Calculated properties

orthorhombic FeS2 by r²SCAN => unit-cell volume (6 atoms) 81.20 Å³
zinc-blende AlP in F-43m by PBE => unit-cell volume (8 atoms) 166.9 Å³
orthorhombic Bi2Te3 in Fmm2, #42 by r2SCAN+rVV10 => unit-cell volume (Z = 4) 717.4 Å³
HfZrO4 in P21 by PBE => unit-cell volume (12 atoms) 142.0 Å³